Calculated properties

Within r2SCAN meta-GGA, Mo₄Nb₂Ti (No. 160) is found to have a unit cell volume (hexagonal axes, 21 atoms) of 341.3 Å³.
CaGaSiZn₂ (No. 107) was studied in DFT-LDA, where its cell volume equals 170.2 Å³ and its number of formula units Z equals 2.
Within GGA-PBEsol, Au₂GeSSe₂ (No. 44) is found to have a unit cell volume of 281.1 Å³ and a number of atoms in the cell of 12.
Within r2SCAN meta-GGA, NbO₁₀Ta₂V (No. 6) is found to have a unit-cell volume of 230.4 Å³, a number of atoms in the cell of 14 and a volume per atom of 16.46 Å³.
Within DFT-LDA, C₂NbW (No. 123) is found to have a cell volume of 41.90 Å³ and a number of atoms in the cell of 4.
wurtzite TeZn (No. 186) was studied in r2SCAN meta-GGA, where its volume of the unit cell equals 114.4 Å³, its number of formula units Z equals 2 and its volume per atom equals 28.59 Å³.
Within PET-OMat-S (machine-learned potential), Cr₄N₅Nb (No. 71) is found to have a unit cell volume (Z = 2) of 185.6 Å³.
L11 CoPt was studied in MACE-MPA-0 (machine-learned potential), where its cell volume V (hexagonal axes) equals 82.25 Å³ and its number of atoms in the cell equals 6.
Al₄Si₂W (No. 63) was studied in GGA-PBEsol, where its cell volume V (Z = 4) equals 447.4 Å³.
Within SCAN, Al₄NbZr (No. 191) is found to have a unit cell volume (6 atoms) of 102.2 Å³ and a volume per atom of 17.03 Å³.
Within rev-vdW-DF2, GaHSe (No. 1) is found to have a volume of the conventional unit cell (Z = 2) of 130.1 Å³.
Within GGA-PBEsol, InGaSe3 (R32) is found to have a cell volume V (hexagonal axes, Z = 6) of 701.1 Å³ and a volume per atom of 23.37 Å³.
Al₂AsB₂P₃ (No. 6) was studied in r2SCAN+SOC, where its unit-cell volume (Z = 1) equals 130.8 Å³.
CSi7 (R3) was studied in r2SCAN meta-GGA, where its unit cell volume (hexagonal axes) equals 380.7 Å³ and its number of atoms in the cell equals 24.
CuFeCl4 (P-42c) was studied in r2SCAN+U, where its cell volume V equals 298.7 Å³ and its number of formula units Z equals 2.
perovskite F₃KMg was studied in SCAN, where its unit cell volume equals 61.90 Å³ and its number of formula units Z equals 1.
Cl₆GeNa₂Pb (No. 146) was studied in r2SCAN+rVV10, where its volume of the conventional unit cell (hexagonal axes) equals 811.6 Å³ and its number of atoms in the cell equals 30.
In₃Sr₂ (No. 43) was studied in r2SCAN meta-GGA, where its volume of the unit cell equals 1280 Å³ and its number of formula units Z equals 8.
CdTe (P63/mmc) was studied in DFT-LDA, where its conventional cell volume equals 105.6 Å³ and its number of formula units Z equals 2.
C13H9ClFNO (Cc) was studied in r2SCAN+rVV10, where its unit-cell volume (Z = 4) equals 1094 Å³.
Within r2SCAN meta-GGA, Cd₂OTe (No. 122) is found to have a unit cell volume (16 atoms) of 380.6 Å³.
Within r2SCAN+D3(BJ), HfTaNbSi6 (P2) is found to have a unit cell volume of 132.3 Å³ and a number of atoms in the cell of 9.
CdCs₂Se₂ (No. 72) was studied in r2SCAN+D3(BJ)-ATM, where its volume of the conventional unit cell (Z = 4) equals 765.4 Å³.
Ag₁₆Ga₁₅InS₈Se₂₄ (No. 1) was studied in HSE06 hybrid DFT, where its conventional cell volume equals 1562 Å³ and its number of atoms in the cell equals 64.
AuCuSb (F-43m) was studied in DFT-LDA, where its volume of the unit cell (12 atoms) equals 234.0 Å³.
Within GGA-PBE, FePd (R-3m) is found to have a volume of the conventional unit cell (hexagonal axes, 6 atoms) of 83.97 Å³.
Within PET-OMat-S (machine-learned potential), Al₈CoNi₂Pt (No. 12) is found to have a unit cell volume (24 atoms) of 335.3 Å³.
Within GGA-PBEsol, CsCl-type AgSc is found to have a unit cell volume of 38.73 Å³ and a number of formula units Z of 1.
Co₄Mn₃Si (No. 139) was studied in PET-OMat-S (machine-learned potential), where its conventional cell volume equals 181.7 Å³ and its number of atoms in the cell equals 16.
MgO₆Zn₅ (No. 164) was studied in WC, where its unit-cell volume equals 114.8 Å³ and its number of formula units Z equals 1.
InLi₂Rh (No. 216) was studied in GGA-PBEsol, where its conventional cell volume (Z = 4) equals 241.6 Å³.
Hf₂Mo₃Pt (No. 166) was studied in rev-vdW-DF2, where its conventional cell volume (hexagonal axes, Z = 3) equals 316.9 Å³ and its volume per atom equals 17.61 Å³.